Q: What does r²SCAN give for monoclinic BaSr2Pt in Cc, #9?
A: The average QTAIM charge of Ba is 0.91 e, the average QTAIM charge of Sr is 0.79 e and the average QTAIM charge of Pt is -2.50 e.

Task: estimate the r²SCAN+rVV10 result for hexagonal Hg3AsS4Cl in P6_3mc, #186.
Answer: rms thermal displacement of Cl atoms parallel to c at 298 K 0.134 Å and u_rms,⊥c(Cl, 298 K) 0.158 Å